First-principles data

crystal & space group & functional & result \\
\hline
BiRhBr6 & C2 & r2SCAN+rVV10 & electron effective mass parallel to the layers 2.4 mₑ; electron density-of-states effective mass 2.0 mₑ; conduction band effective density of states N_c at 300 K 7.1e+19 cm⁻³; energy separation between the two lowest conduction bands 0.23 eV; hole eff. mass 2.4 mₑ; in-plane hole mass 2.5 mₑ \\
Bi₅O₇F & P1̄ & r2SCAN+rVV10 & electron effective mass parallel to the layers 1.1 mₑ; electron density-of-states effective mass 1.6 mₑ; conduction band effective density of states N_c at 300 K 5e+19 cm⁻³; energy separation between the two lowest conduction bands 0.13 eV; hole eff. mass 2.3 mₑ; in-plane hole mass 1.9 mₑ \\
BiGaTe & Pm & r2SCAN+rVV10 & electron effective mass parallel to the layers 0.21 mₑ; electron density-of-states effective mass 0.54 mₑ; conduction band effective density of states N_c at 300 K 1e+19 cm⁻³; energy separation between the two lowest conduction bands 0.02 eV; hole eff. mass 0.64 mₑ; in-plane hole mass 0.70 mₑ \\
Bi₂S₂BrCl & Pmm2 & r2SCAN+rVV10 & electron effective mass parallel to the layers 0.19 mₑ; electron density-of-states effective mass 0.92 mₑ; conduction band effective density of states N_c at 300 K 2.2e+19 cm⁻³; energy separation between the two lowest conduction bands 0.01 eV; hole eff. mass 0.95 mₑ; in-plane hole mass 0.88 mₑ \\
LiPbSbS3 & P21/m & r2SCAN meta-GGA & electron effective mass parallel to the layers 0.29 mₑ; electron density-of-states effective mass 0.61 mₑ; conduction band effective density of states N_c at 300 K 1.2e+19 cm⁻³; energy separation between the two lowest conduction bands 0.16 eV; hole eff. mass 0.55 mₑ; in-plane hole mass 0.60 mₑ \\
AgVP₂S₆ & P2/c & r2SCAN+rVV10 & electron effective mass parallel to the layers 7.1 mₑ; electron density-of-states effective mass 3.9 mₑ; conduction band effective density of states N_c at 300 K 1.9e+20 cm⁻³; ΔE to next CB (same spin) 1.04 eV; hole eff. mass 2.6 mₑ; in-plane hole mass 2.6 mₑ \\
HfZrSeS₅ & Pm & r2SCAN+rVV10 & electron effective mass parallel to the layers 0.39 mₑ; electron density-of-states effective mass 1.7 mₑ; conduction band effective density of states N_c at 300 K 5.4e+19 cm⁻³; energy separation between the two lowest conduction bands 0.29 eV; hole eff. mass 0.80 mₑ; in-plane hole mass 0.57 mₑ \\
In3ZrF7 & P1 & r2SCAN+rVV10 & electron effective mass parallel to the layers 0.66 mₑ; electron density-of-states effective mass 1.1 mₑ; conduction band effective density of states N_c at 300 K 2.8e+19 cm⁻³; energy separation between the two lowest conduction bands 0.61 eV; hole eff. mass 1.2 mₑ; in-plane hole mass 1.1 mₑ \\
GaOF & Pmmn & r2SCAN+rVV10 & electron effective mass parallel to the layers 0.36 mₑ; electron density-of-states effective mass 0.38 mₑ; conduction band effective density of states N_c at 300 K 5.9e+18 cm⁻³; energy separation between the two lowest conduction bands 2.86 eV; hole eff. mass 1.6 mₑ; in-plane hole mass 1.1 mₑ \\
TcPoF₆ & C2/m & r2SCAN+rVV10 & electron effective mass parallel to the layers 5.7 mₑ; electron density-of-states effective mass 7.0 mₑ; conduction band effective density of states N_c at 300 K 4.6e+20 cm⁻³; ΔE to next CB (same spin) 0.16 eV; hole eff. mass 4.3 mₑ; in-plane hole mass 3.9 mₑ \\
ZrSe2S & P21/m & r2SCAN+rVV10 & electron effective mass parallel to the layers 0.23 mₑ; electron density-of-states effective mass 1.2 mₑ; conduction band effective density of states N_c at 300 K 3.1e+19 cm⁻³; energy separation between the two lowest conduction bands 0.14 eV; hole eff. mass 1.4 mₑ; in-plane hole mass 0.97 mₑ \\
Na₂GeO₂(OH)₂·5H₂O & P2₁ & r2SCAN+rVV10 & electron effective mass parallel to the layers 0.55 mₑ; electron density-of-states effective mass 0.54 mₑ; conduction band effective density of states N_c at 300 K 9.8e+18 cm⁻³; energy separation between the two lowest conduction bands 1.56 eV; hole eff. mass 16 mₑ; in-plane hole mass 25 mₑ \\
Cs2LiGaP2 & Ibam & r2SCAN+rVV10 & electron effective mass parallel to the layers 0.51 mₑ; electron density-of-states effective mass 0.92 mₑ; conduction band effective density of states N_c at 300 K 2.2e+19 cm⁻³; energy separation between the two lowest conduction bands 0.29 eV; hole eff. mass 1.3 mₑ; in-plane hole mass 0.86 mₑ \\
chromium phosphorus tetrasulfide & C2/m & r2SCAN+rVV10 & electron effective mass parallel to the layers 0.82 mₑ; electron density-of-states effective mass 1.5 mₑ; conduction band effective density of states N_c at 300 K 4.4e+19 cm⁻³; ΔE to next CB (same spin) 0.14 eV; hole eff. mass 1.7 mₑ; in-plane hole mass 1.1 mₑ \\
C₃₄H₂₈CaN₂O₈P₂ & C2 & r2SCAN+rVV10 & electron effective mass parallel to the layers 3.7 mₑ; electron density-of-states effective mass 5.6 mₑ; conduction band effective density of states N_c at 300 K 3.3e+20 cm⁻³; energy separation between the two lowest conduction bands 1.02 eV; hole eff. mass 18 mₑ; in-plane hole mass 12 mₑ \\
CuOF₂ & C2/m & r2SCAN+rVV10 & electron effective mass parallel to the layers 5.4 mₑ; electron density-of-states effective mass 23 mₑ; conduction band effective density of states N_c at 300 K 2.7e+21 cm⁻³; ΔE to next CB (same spin) 0.00 eV; hole eff. mass 9.6 mₑ; in-plane hole mass 6.4 mₑ \\